DFT results

| crystal | symmetry | theory | interlayer slip barrier per unit area [meV/Å^2] |
|---|---|---|---|
| PdBr | R-3m | r²SCAN+rVV10 | 1.90 |